DFT results

Y2Ni2Pt5Zn (No. 127) by r²SCAN => V_zz at the Zn nucleus -3.84 ×10²¹ V/m², η_Q(Zn) 0.00, magnitude of C_Q(Zn) 11.3 MHz, highest ν_NQR(Zn) 3.40 MHz
CsTlSnBr6 (P312) by r2SCAN+rVV10 => nearest-neighbour bond length d(Sn–Br) 2.62 angstrom, nearest-neighbour bond length d(Tl–Br) 3.29 angstrom, nearest-neighbour bond length d(Cs–Br) 3.56 angstrom